Calculated properties

formula  space group  functional  interband ε<sub>2</sub> at 3 eV  interband ε<sub>2</sub> at 5 eV
SrPtZn<sub>2</sub>Sn  No. 44  r²SCAN  6.6  4.9
ScAg<sub>8</sub>In<sub>2</sub>  No. 12  r²SCAN  8.4  4.0